Te4S [C2], temperature: 300, bands: hse06, carriers: electrons, doping: 19 by perturbation theory (r2SCAN) => ε_inf specified in the AMSET settings 20.9